Crystal, Symmetry, Theory, Remark, Result, experimental value
CsKTiSe3, "C2/m, no. 12", r2SCAN+rVV10, -, distance to the convex hull 14 meV/atom; cohesive energy (E_coh) 3.92 eV atom⁻¹; ρ 3.68 g/cm^3, -
CuMn2O4, "Imma, no. 74", r2SCAN+U, -, distance to the convex hull 37 meV/atom; ρ 5.25 g/cm^3, CuMn2O4 (Fd-3m): density = 5270 kg/m³
BaAmCl6, "R-3, no. 148", r2SCAN+rVV10, "One compound that might be among its lowest competing phases, Ba4Am3Cl16 (structure by analogy, space group R-3, with 46 atoms in its primitive cell), went uncalculated, so the energy above the hull may be too low", distance to the convex hull 110 meV/atom, -
C12H16K2MgN12O16, C2/m, r2SCAN+rVV10, -, distance to the convex hull 2 meV/atom; cohesive energy (E_coh) 4.95 eV atom⁻¹; ρ 2.04 g/cm^3, -